| Crystal | Symmetry | Case | Theory | Remark | Workfunction [eV] |
|---|---|---|---|---|---|
| Pt<sub>6</sub>Ni<sub>5</sub>Al intermetallic | C2/m | (100) surface, 6.5 Å thick film | HSE12 | doubtful | 4.71 |
| Pt<sub>2</sub>Al intermetallic | Pnma | (210) surface, top layer PtAl, then Pt | r2SCAN | - | 5.06 |
| BaPr2Se3 | P-3m1 | (10-12) surface | r2SCAN+rVV10 | - | 2.23 |
| Fe<sub>4</sub>Zn intermetallic | R-3m | (0001) surface | r2SCAN | - | 4.38 |
| Fe<sub>5</sub>Ga<sub>3</sub> intermetallic | Cmmm | (110) surface, top layer FeGa, then FeGa and 2 Fe | r2SCAN | - | 4.44 |
| Pt4S3Se5 | - | Bi substituting for Pt (site 4 of 4) in a sheet, 12.5% Bi | r2SCAN | doubtful | 5.02 |
| Nb<sub>3</sub>Ga<sub>2</sub> intermetallic | P4/mbm | (110) surface, top layer a half layer of Nb<sub>2</sub>Ga<sub>2</sub>, then Ga | r2SCAN | - | 4.31 |
| niobium sulfide Nb<sub>3</sub>S<sub>5</sub> | P1 | (21-2) surface, top layer 5 S, then 5 Nb | r2SCAN | - | 6.01 |